Computed values

monoclinic Co2Ni6Rh (C2/m) was studied in DFT (r2SCAN), where its volume dependence of the magnetic moment, ∂ln m/∂ln V equals 0.54 and its B equals 221 GPa.

trigonal P2SY3 (P-3m1) was studied in DFT (r2SCAN), where its imaginary dielectric function ε2 (interband only) at 0.5 eV equals 22, its imaginary dielectric function ε2 (interband only) at 0.75 eV equals 3.9, its imaginary dielectric function ε2 (interband only) at 1 eV equals 1.3, its imaginary dielectric function ε2 (interband only) at 1.25 eV equals 0.59, its imaginary dielectric function ε2 (interband only) at 1.5 eV equals 0.34 and its imaginary dielectric function ε2 (interband only) at 2 eV equals 1.6.